Task: estimate the r2SCAN and r2SCAN+rVV10 result for MgCdTe2 (Pmn21).
Answer: largest component of the Pockels tensor 4.06 pm/V, largest EO figure of merit n³r 60.3 pm/V and largest electro-optic n³r normalised to the permittivity along the field 6.83 pm/V

Task: estimate the HSE06 result for Si2GeSn (R3m).
Answer: theoretical E_g (direct) 0.616 eV

Q: What does HSE06 give for MoKTeO6 (P-31c, no. 163)?
A: The largest magnitude of the magnetisation integrated over one Mo-centred atomic sphere is 0.49 Bohr magnetons.

Q: What does r2SCAN+rVV10 give for Fr5HCl4 (Immm, no. 71)?
A: The m_e* along b is 0.45 m_0, the m_e* along a is 0.55 m_0 and the electron mass parallel to the c-axis is 2.7 m_0.

Task: estimate the r²SCAN result for Al8Mn2Li (P21/c, no. 14).
Answer: maximum local magnetic moment 2.75 Bohr magnetons, saturation magnetisation μ_0M_s 0.00 T, absolute value of the spin polarization at E_F 0.00 % and magnetic energy difference ΔE = E_other − E_FM (lowest-energy other order) -13 meV per magnetic atom

Task: estimate the r2SCAN+rVV10 result for 1T-VSe2 (P-3m1).
Answer: saturation magnetisation μ_0M_s 0.20 T and spin polarization P at the Fermi energy 83 %

Task: estimate the r2SCAN with HSE06 band edges result for a N dopant on an O site (N_O) in TmRbO2 (R-3m, no. 166).
Answer: unpaired-spin count for q = +2 1, unpaired-spin count for q = +1 2, unpaired-spin count for q = 0 1 and unpaired-spin count for q = -1 0.00

Q: What does r2SCAN+rVV10 give for PbSbF7 (P-1, no. 2)?
A: The √⟨u²⟩ per Cartesian component for Pb at 298 K is 0.129 Å, the √⟨u²⟩ per Cartesian component for Sb at 298 K is 0.097 Å and the √⟨u²⟩ per Cartesian component for F at 298 K is 0.133 Å.

Task: estimate the PET-OMAD-S (machine-learned potential) result for AgIn3Au4Sr4 (P1, no. 1).
Answer: bulk modulus B 52 GPa

Task: estimate the r²SCAN result for PdRh4Ti5 (Pmmm, no. 47).
Answer: ⟨q_Bader⟩(Ti) 1.40 e, ⟨q_Bader⟩(Rh) -1.44 e and ⟨q_Bader⟩(Pd) -1.23 e

Task: estimate the BEEF-vdW result for BiPdLa (F-43m, no. 216).
Answer: elastic stiffness c33 110 GPa, elastic stiffness c44 26.1 GPa and elastic stiffness c66 26.1 GPa

Task: estimate the r2SCAN+rVV10 result for amorphous Si95K5 oxide (remark: a learned potential made the glass).
Answer: density 2.210 g/cc, elastic modulus 61.207 GPa, average cation CN 4.137, bond length averaged over all bonds 1.727 Å and energy of formation from the elements -2.959 eV per atom